Computed values

compound, theory, remark, static permittivity of the film along the normal
yttrium scandate (110)/tetragonal molybdenum dioxide (100) junction, r2SCAN+rVV10, this method missed its lab check, 25.1
orthorhombic strontium zirconate (010)/molybdenum mononitride (10-10) junction, r2SCAN+rVV10, it rests on a soft mode; this method missed its lab check, 34.7